DFT results

AlBN$_2$ in Aem2, No. 39 by LDA → average electron effective mass 0.53 m_e
C$_{16}$H$_4$F$_6$P$_2$Se$_2$ in P$\bar{1}$, No. 2 by r2SCAN+D3(BJ) → average electron effective mass 4.00 m_e
Rb2NaBiF6 in Fm-3m by r²SCAN → average electron effective mass 1.80 m_e
C6H6BFO2 in P21/c by r2SCAN+rVV10 → average electron effective mass 5.80 m_e
INpTe in Pmmn, No. 59 by r2SCAN+rVV10 → average electron effective mass 3.50 m_e
strontium platinum selenide (Sr$_2$PtSe) in R$\bar{3}$m, No. 166 by PBEsol → average electron effective mass 0.22 m_e
Al$_4$P$_4$SZn in R3m, No. 160 by rev-vdW-DF2 → average electron effective mass 0.36 m_e
potassium protactinium osmium oxide (K$_2$PaOsO$_6$) in Fm$\bar{3}$m, No. 225 by r²SCAN → average electron effective mass 1.10 m_e
Rb2FeTe3O12 in R-3m by r²SCAN → average electron effective mass 1.70 m_e
cesium rubidium vanadium chloride (CsRbV$_2$Cl$_8$) in R$\bar{3}$, No. 148 by r2SCAN+U+rVV10 → average electron effective mass 18.00 m_e
Al$_5$AsN$_2$P$_2$ in I$\bar{4}$m2, No. 119 by r²SCAN → average electron effective mass 0.36 m_e
sodium lithium zinc fluoride (Na$_3$Li$_3$ZnF$_8$) in R$\bar{3}$m, No. 166 by r²SCAN → average electron effective mass 0.64 m_e